DFT-r2SCAN gives TaTiLaO6 (C2, No. 5) an electron Frohlich coupling of 6.57 and a mean longitudinal polar phonon of 71 meV.

DFT-r2SCAN predicts that TaCrAgS4 (Imma, No. 74) has a mean Bader basin volume (Ag) of 20.9 Å³, a mean Bader basin volume (Cr) of 10.3 Å³, a mean Bader basin volume (Ta) of 12.7 Å³ and a mean Bader basin volume (S) of 23.4 Å³.

DFT-r2SCAN gives Ca2GeP2 (P21/c) a field gradient Vzz (Ge) of 13.5 ×10²¹ V/m², a field gradient's asymmetry (Ge) of 0.45, a quadrupole coupling size (Ge) of 63.7 MHz and a highest NQR line (Ge) of 10.4 MHz.

DFT-r2SCAN predicts that BiLi2IO5 (P1, No. 1) has a net moment of 0.00 μB per atom.

r²SCAN+rVV10 predicts that PtSSe (P63mc) has a mean electron mass of 0.25 electron masses.

DFT-r2SCAN predicts that Co2YbSi2 (I4/mmm, No. 139) has a shear modulus of 103 GPa, a Young's modulus of 249 GPa, a Poisson ratio of 0.21, a density of 8.08 g/cm³, a hydrostatic bulk modulus of 141 GPa and a universal anisotropy index of 0.12.

DFT-HSE06 predicts that sodium substituting for aluminum in w-aluminum nitride has a zero phonon line (electron capture at charge -1) of 3.75 eV, a relaxation energy (electron capture at charge -1) of 0.79 eV, a mean phonon energy (electron capture at charge -1) of 78 meV, a lower bound on the Huang Rhys factor (electron capture at charge -1) of 10.2, a classical barrier to nonradiative capture (electron capture at charge -1) of 2.75 eV and an emission peak if radiative (electron capture at charge -1) of 2.96 eV.

DFT-r2SCAN predicts that RuNbSb half-Heusler has a distance to the next valence band of 0.00 eV.